Simulation summary

IrPb in Cmcm was studied in rev-vdW-DF2, where its unit cell volume (8 atoms) equals 176.5 Å³.
BaScZr2N4 in R-3m was studied in DFT (r2SCAN), where its unit cell volume (hexagonal axes) equals 329.3 Å³ and its number of atoms in the cell equals 24.
hexagonal DyPdHg in P6̄2m, #189 was studied in DFT-PBE, where its unit cell volume (9 atoms) equals 195.9 Å³.
Within DFT (LDA), hexagonal PbCdS₂ in P6̄m2, #187 is found to have a unit cell volume of 226.7 Å³, a number of formula units Z of 2 and a volume per atom of 28.33 Å³.
Within DFT (r2SCAN), monoclinic V₇Ga₃ in C2/m, #12 is found to have a unit cell volume of 279.8 Å³ and a number of formula units Z of 2.
Within DFT (r2SCAN), trigonal Ba₅Al₄Ge₂O₇ in P3̄1c, #163 is found to have a unit cell volume of 779.8 Å³, a number of formula units Z of 2 and a volume per atom of 21.66 Å³.
cubic Ba₂ScAsO₆ in Fm3̄m, #225 was studied in DFT (r2SCAN), where its unit cell volume equals 512.9 Å³, its number of atoms in the cell equals 40 and its volume per atom equals 12.82 Å³.
Within r2SCAN+D3(BJ), trigonal zinc perrhenate in P3̄m1, #164 (remark: doubtful: the pseudopotential, basis or grid may have caused an error) is found to have a unit cell volume of 172.3 Å³ and a number of formula units Z of 1.